formula; symmetry; system; functional; remark; result
Ba4N2FBr; R-3m, No. 166; -; r²SCAN; without LO-TO splitting; highest zone-center phonon 420 cm-1
ScAlO3(110)/Si2N2O(010); -; -; r2SCAN+rVV10; -; "work of separation 2.81 J/m²; shortest distance across 1.60 Å; interface dipole -1.09 eV"
Ho(SeO3)Cl; Pnma, No. 62; -; r²SCAN; -; "strongest infrared line 654 cm-1; strongest infrared line's intensity 1008 km/mol; total infrared intensity 3495 km/mol; highest polar longitudinal frequency 910 cm-1"
MnCoGe; P-62m, No. 189; -; r²SCAN; -; "absorption of a small sphere in water (400 to 700 nm) 11 μm²/μm³; absorption of a small sphere in water (700 to 1350 nm) 5.0 μm²/μm³"
LiTaO2; P63/mmc; -; r²SCAN; -; volume 9.5 Å³/atom
ordered Ga0.5Al0.5F3; R-3, No. 148; holes; HSE06 + spin-orbit coupling; The holes are so heavy that they may hop rather than move in bands, which the calculation assumes; "Seebeck coefficient at 300 K (doping 1e+18 per cm³) 835 μV/K; Seebeck coefficient at 300 K (doping 1e+19 per cm³) 636 μV/K; Seebeck coefficient at 300 K (doping 1e+20 per cm³) 439 μV/K; Seebeck coefficient at 300 K (doping 1e+21 per cm³) 246 μV/K"
Pnma Sr2Si(001) on P-4m2 InGaP2(001) [zincblende (100)]; -; -; r2SCAN+rVV10; -; "work of separation 1.38 J/m²; shortest distance across 2.39 Å; interface dipole -2.19 eV"
L10 CuAu; -; (001) facet, terminated by a half layer of Au over Cu; r²SCAN; -; outer atoms move out from slab middle (Au) -0.29 Å
eta2-CuAl; -; (40-1) facet; r²SCAN; -; surface energy 1.48 J/m2
Pm-3m YPt3(111) on R-3m PdCoO2(0001); -; -; r2SCAN+rVV10; -; "work of separation 4.40 J/m²; shortest distance across 2.77 Å; contact potential -0.22 eV"
B2AsP; Pna2_1, No. 33; H at an interstitial site (H_i); the study of a defect (r2SCAN+rVV10, against HSE06's band edges); -; defect's formation energy in mid-gap, under the growth that favours it 2.81 eV
NaBaGaS3; Pnma; -; HSE; -; "calculated least direct gap 3.56 eV; calculated band gap with spin-orbit coupling 3.55 eV"
MgHPO3·6H2O; R3, No. 146; -; r2SCAN+rVV10; -; "field gradient Vzz (Mg) 0.00 ×10²¹ V/m²; field gradient Vzz (P) -2.06 ×10²¹ V/m²; field gradient's asymmetry (P) 0.00"
Mg2Pt3Ge2; R3m; -; r²SCAN; -; "interband ε2 (0.5 eV) 75; interband ε2 (0.75 eV) 44; interband ε2 (1 eV) 38; interband ε2 (1.25 eV) 31; interband ε2 (1.5 eV) 30; interband ε2 (2 eV) 15"
yttrium oxycarbonate; Ama2, No. 40; -; r²SCAN; -; "field gradient Vzz (Y) -3.20 ×10²¹ V/m²; field gradient's asymmetry (Y) 0.37; field gradient Vzz (C) 2.93 ×10²¹ V/m²; field gradient's asymmetry (C) 0.17"
BaMg2Ag2Ga2; R-3m, No. 166; -; r²SCAN; -; "wavelength (dip in reflectance) 550 nm; reflectance (dip in reflectance) 38 %"